* (010) monoclinic cesium gallium selenide CsGaSe3 surface (P21/c), thickness t = 19.2 Å: PBEsol E_vac − E_VBM 4.31 eV
* PtTe2 (platinum ditelluride), two-dimensional structure, uniaxial strain εxx = +2.25%, x ∥ shortest lattice vector: PBEsol E_vac − E_VBM 4.72 eV
* rhombohedral BiSb (bismuth antimonide) (R3m), (11-20) surface, thickness t = 8.9 Å: WC E_vac − E_VBM 4.36 eV
* (001) rock-salt lead selenide surface, thickness t = 12.2 Å: PBE E_vac − E_VBM 4.55 eV
* (010) orthorhombic PdSeS surface (P212121), thickness t = 8.6 Å: PBE E_vac − E_VBM 4.80 eV
* (100) cubic Th-Pt-Sn compound ThPtSn surface (F-43m): r2SCAN+rVV10 E_vac − E_VBM 3.78 eV
* (0001) trigonal Pb2SCl2 surface (P-3m1): r2SCAN+rVV10 E_vac − E_VBM 6.86 eV
* (11-20) rhombohedral gallium aluminum oxide GaAlO3 surface (R-3), thickness t = 9.9 Å: revPBE+D3(BJ) E_vac − E_VBM 6.95 eV